Simulation summary

[r2SCAN] NbFe4Si2 (P42/mnm): V_zz(Si) = 2.00 ×10²¹ V/m², Si quadrupolar asymmetry parameter η_Q = 0.86
[r2SCAN] Ti₃Pd₂Zn₃ (Immm, no. 71): paramagnetic Curie–Weiss temperature = -34 K
[r2SCAN] YNi₄ZnGa₂ (R3̄m, no. 166): compression modulus = 128 GPa
[r2SCAN+U shifted to the HSE06 gap] Rb₃CaNi₂F₉ (P3̄m1, no. 164): long-wavelength index of refraction = 1.51, ion-clamped dielectric constant = 2.28, n at 589 nm = 1.52, static electronic birefringence = 0.000, birefringence at 589 nm = 0.000, Abbe number V_d = 84
[r2SCAN+rVV10 with HSE06 band edges] Mg2ZnTe3 (Cc), F on Te's site, site 4a at 0.38 0.08 0.14: transition level (+/−) above E_v = 1.82 eV, transition level (+/−) below E_c = 1.11 eV
[r2SCAN] double perovskite Sr₂DySbO₆: ion-clamped dielectric constant = 3.72, lattice contribution to the permittivity ε_latt = 13.0, index of refraction = 1.93, optical anisotropy Δn = 0.009, normal-incidence reflectivity from ε_∞ = 0.101, electronic polarizability = 16.0 Å³ per formula unit
[r2SCAN+rVV10] Rb₃Ce₂PuSe₆ (C2/m, no. 12): average volume per atom = 32.5 Å^3/atom
[r2SCAN] Tb₅Au₂Sb (I4/mcm, no. 140), 121Sb Mössbauer effect: δ(Sb) relative to InSb = 1.69 mm/s, electric quadrupole interaction parameter eQV_zz for antimony = 2.36 mm/s, V_zz(Sb) = -5.39 ×10²¹ V/m², Sb quadrupolar asymmetry parameter η_Q = 0.00
[r2SCAN shifted to the HSE06 gap] Ba₄GaTaO₈ (Cmmm, no. 65): RI at 589 nm (along a) = 2.03, index of refraction along b at a wavelength of 589 nm = 2.04, c-axis refractive index at 589 nm = 2.03
[phonons at Γ and the response to a field (r2SCAN+U)] Sr₄Cu₂O₇ (P2₁/c, no. 14): static dielectric constant ε_s (AMSET input) = 14.0, effective polar phonon energy = 43 meV
[HSE06+SOC] InOBr (indium oxide bromide) (Pmmn, no. 59), hole-type charge carriers: thermoelectric power at 900 K and a carrier density of 1e+18 cm⁻³ = 772 uV/K, thermoelectric power at 900 K and a carrier density of 1e+19 cm⁻³ = 574 uV/K, thermoelectric power at 900 K and a carrier density of 1e+20 cm⁻³ = 377 uV/K, thermoelectric power at 900 K and a carrier density of 1e+21 cm⁻³ = 194 uV/K
[r2SCAN+rVV10] CsMnUS₄ (P2₁/m, no. 11): first-neighbor distance r(Mn–S) = 2.27 Å, first-neighbor distance r(U–S) = 2.65 Å, first-neighbor distance r(Cs–S) = 3.39 Å